Simulation summary

| formula | symmetry | functional | states at the Fermi level [per eV per atom] |
|---|---|---|---|
| Ba₅PdAu₄ | P4/mmm | r2SCAN meta-GGA | 0.74 |
| ZrMn₁₀Si₂ | P2₁ | r2SCAN meta-GGA | 0.62 |
| WNi₁₅Al₄ | P4/mmm | r2SCAN meta-GGA | 0.43 |
| Ir2CoGa | P4/mmm | r2SCAN meta-GGA | 0.69 |